DFT results

Within r²SCAN, orthorhombic Al<sub>2</sub>PtZn in No. 63 is found to have a states at Fermi level with spin-orbit coupling of 0.22 per eV per atom and a cohesive energy with spin-orbit coupling of 4.04 eV/atom.
Within r2SCAN+rVV10, monoclinic Cl<sub>6</sub>CsTlZn<sub>2</sub> in No. 15 is found to have a mean Bader charge (Cs) of 0.89 e, a mean Bader charge (Tl) of 0.76 e, a mean Bader charge (Zn) of 1.18 e and a mean Bader charge (Cl) of -0.67 e.
monoclinic K<sub>2</sub>Na<sub>2</sub>NpO<sub>4</sub> in No. 12 was studied in r2SCAN shifted to the HSE06 gap, where its refractive index at long wavelengths equals 1.74, its electronic permittivity equals 3.04, its refractive index at 589 nm equals 1.81, its birefringence at long wavelengths equals 0.095, its birefringence at 589 nm equals 0.128 and its onset of direct absorption at 1 per μm equals 2.38 eV.
Electron carriers in rhombohedral ordered Ba<sub>1.5</sub>Sr<sub>0.5</sub>YSbO<sub>6</sub> in No. 146 was studied in r2SCAN + SOC, where its Seebeck coefficient at 900 K (doping 1e+18 per cm³) equals -613 μV/K, its Seebeck coefficient at 900 K (doping 1e+19 per cm³) equals -417 μV/K, its Seebeck coefficient at 900 K (doping 1e+20 per cm³) equals -241 μV/K and its Seebeck coefficient at 900 K (doping 1e+21 per cm³) equals -95 μV/K.
Within HSE06, trigonal Br<sub>6</sub>SbSnTl in No. 149 ((0001)-plane biaxial strain: -3.6%, cell clamped out of plane) is found to have a theoretical smallest direct gap of 2.494 eV, an energy relative to the unstrained cell of 13.06 meV/atom and a mean in-plane stress, positive in tension of -1.567 GPa.
Within r²SCAN, monoclinic Ag<sub>5</sub>Pt<sub>6</sub> in No. 12 is found to have an interband ε2 (0.5 eV) of 130, an interband ε2 (0.75 eV) of 77, an interband ε2 (1 eV) of 53, an interband ε2 (1.25 eV) of 39, an interband ε2 (1.5 eV) of 29 and an interband ε2 (2 eV) of 19.
Mg<sub>2</sub>PN<sub>3</sub> (100)/CaCd<sub>2</sub>Sb<sub>2</sub> (10-11) was studied in r2SCAN+rVV10, where its work of separation equals 0.75 J/m², its shortest distance across equals 2.28 Å and its interface dipole equals -0.96 eV.
Within SOGGA, tetragonal AgGa<sub>2</sub>NaSe<sub>4</sub> in No. 82 is found to have a hole mass (harmonic mean over directions) of 0.315 m_e, a shear modulus (Hill average) of 10.54 GPa, a Young's modulus (Hill average) of 29.38 GPa, a highest zone-centre vibration of the computed cell of 251.2 cm⁻¹, a Poisson's ratio (Hill average) of 0.394 and a longitudinal speed of sound in a polycrystal of 3.520 km/s.
Within r²SCAN, LaInO in P4/nmm (remark: without LO-TO splitting) is found to have a highest zone-center phonon of 424 cm-1.
rhombohedral Au<sub>2</sub>NiO<sub>4</sub>Rh in No. 166 ((1+1) SL) was studied in GGA-PBEsol (remark: doubtful: two programs disagree under PBEsol), where its magnetic moment equals 0.1 μB/atom.
Bi2Ru2O7 in Fd-3m was studied in r²SCAN, where its field gradient Vzz (Bi) equals -13.2 ×10²¹ V/m², its field gradient's asymmetry (Bi) equals 0.54, its quadrupole coupling size (Bi) equals 134 MHz, its highest NQR line (Bi) equals 21.9 MHz, its field gradient Vzz (Ru) equals -8.11 ×10²¹ V/m² and its field gradient's asymmetry (Ru) equals 0.15.
tetragonal Ru<sub>2</sub>ScSn in No. 123 was studied in r²SCAN, where its permittivity at 633 nm (ε1) equals 13 and its permittivity at 633 nm (ε2) equals 17.
Within HSE06 + SOC, electron carriers in orthorhombic ordered Rb<sub>0.5</sub>Li<sub>0.5</sub>NH<sub>2</sub> in No. 62 is found to have a Seebeck coefficient at 600 K (doping 1e+18 per cm³) of -489 μV/K, a Seebeck coefficient at 600 K (doping 1e+19 per cm³) of -294 μV/K and a Seebeck coefficient at 600 K (doping 1e+20 per cm³) of -123 μV/K.
Within r²SCAN, TlAgMgF6 in P42nm is found to have a formation energy of -2.4 eV/atom.
A substitutional vanadium impurity at the Si site in 3C-silicon carbide (1/27 substitution) was studied in PBEsol+DMFT, where its largest lasting moment of a d shell in the paramagnet equals 0.980 μB and its largest instantaneous moment of a d shell equals 1.804 μB.
hexagonal InMg<sub>3</sub> in No. 194 was studied in r²SCAN, where its width of hyperbolic range equals 0.00 eV and its mean interband ε2 from 800 to 2500 nm equals 64.
Within r2SCAN+rVV10, Cs2IrOCl5 in Cmcm is found to have a mean phonon frequency (Cs) of 59 cm-1, a mean phonon frequency (Ir) of 147 cm-1, a mean phonon frequency (O) of 395 cm-1 and a mean phonon frequency (Cl) of 182 cm-1.
Within r²SCAN, orthorhombic AlGaS<sub>4</sub>Sr in No. 70 is found to have a volume of 24 Å³/atom.
Within HSE06, trigonal BaMo<sub>2</sub>O<sub>8</sub>Zn(10-12) surface in No. 164 (top layer a half layer of O, then a half layer of O and MoO<sub>2</sub>, from the bulk band edges) is found to have a surface ionization energy of 8.6 eV.
tetragonal Ca<sub>2</sub>La<sub>4</sub>N<sub>2</sub>Sb<sub>3</sub> in No. 139 was studied in r2SCAN+rVV10, where its elastic constant (C11) equals 108 GPa, its elastic constant (C12) equals 45.5 GPa, its elastic constant (C13) equals 33.6 GPa, its elastic constant (C33) equals 113 GPa, its elastic constant (C44) equals 26.0 GPa and its elastic constant (C66) equals 38.2 GPa.
Within r²SCAN, tetragonal Am<sub>2</sub>BaCoS<sub>5</sub> in No. 140 is found to have a theoretical band gap of 0.0 eV.
Within r²SCAN, rhombohedral BiCaO<sub>3</sub> in No. 146 is found to have a theoretical least direct gap with spin-orbit coupling of 1.57 eV.
orthorhombic NaO<sub>4</sub>SiYb in No. 62 (evaluated at temperature T = 300 K) was studied in r²SCAN, where its median free path (heat carriers) equals 44 nm, its median speed (heat carriers) equals 2.8 km/s and its median lifetime (heat carriers) equals 15 ps.
orthorhombic B<sub>2</sub>Li<sub>2</sub>S<sub>5</sub> in No. 63 was studied in r²SCAN, where its electrons per atom (filled shells, B 2p) equals 2.3, its electrons per atom (filled shells, S 3p) equals 4.5 and its band centre from the valence band top (filled shells, S 3p) equals -2.99 eV.
monoclinic MnSbSe<sub>4</sub> in No. 12 was studied in r2SCAN+rVV10, where its exfoliation energy equals 20.0 meV/Å², its exfoliation energy equals 80 meV/atom, its layer states at Fermi level equals 0.44 per eV per atom, its layer work function equals 5.31 eV and its layer net moment equals 2.72 μB per formula unit.
tetragonal BiGaHf<sub>2</sub>Ni<sub>2</sub> in No. 122 was studied in r2SCAN + SOC (remark: The undoped crystal's own electrons and holes change the coefficient by 10 μV/K or more up to 10¹⁹ per cm³ at 600 K and up to 10²⁰ at 900 K, and the second set's often at heavier doping and lower temperature too. Those values, of which some even have their sign reversed, hang on the gap, and on giving electrons and holes the same relaxation time. HSE06 gives these bands a gap of 0.42 eV), where its undoped Seebeck coefficient (300 K) equals -214 μV/K, its undoped Seebeck coefficient (600 K) equals -111 μV/K and its undoped Seebeck coefficient (900 K) equals -97 μV/K.
Within HSE06, Sr3Sc4O9 in R3 is found to have a theoretical least direct gap of 5.11 eV.
monoclinic Ge<sub>2</sub>O<sub>6</sub>Si in No. 14 was studied in r²SCAN, where its magnetic moment equals 0.0 μB/atom.
Within r2SCAN+rVV10, orthorhombic CaMgPSbSr(100) surface in No. 36 (top layer CaMgPSbSr, then CaMgPSbSr) is found to have an outer atoms move out from slab middle (Sb) of 0.03 Å, an outer atoms move out from slab middle (Mg) of -0.09 Å, an outer atoms move out from slab middle (Sr) of -0.11 Å, an outer atoms move out from slab middle (P) of -0.01 Å and an outer atoms move out from slab middle (Ca) of -0.11 Å.
Within r²SCAN, trigonal Cu<sub>6</sub>IrZn<sub>10</sub> in No. 162 is found to have a permittivity at 633 nm (ε1) of -13 and a permittivity at 633 nm (ε2) of 19.
orthorhombic AlErGe in No. 63 was studied in r2SCAN + SOC (remark: The undoped crystal's own electrons and holes change the coefficient by 10 μV/K or more up to 10²¹ per cm³ at 300 K, up to 10²¹ at 600 K and up to 10²¹ at 900 K, and the second set's often at heavier doping and lower temperature too. Those values hang on the overlap, and on giving electrons and holes the same relaxation time. r2SCAN can close a real gap), where its undoped conductivity over relaxation time (c, 300 K) equals 370 ×10¹⁸ per Ω m s, its undoped conductivity over relaxation time (c, 600 K) equals 370 ×10¹⁸ per Ω m s and its undoped conductivity over relaxation time (c, 900 K) equals 370 ×10¹⁸ per Ω m s.
Within r²SCAN, Y2Ni4ZnGa3 in P-4m2 (remark: metallic, and in good metals electrons carry most of the heat) is found to have a bulk over shear modulus of 4.44, a longitudinal sound speed of 4.62 km/s, a transverse sound speed of 1.92 km/s, a mean sound speed of 2.17 km/s, a Debye temperature of 257 K and a minimum lattice thermal conductivity of 0.74 W/(m K).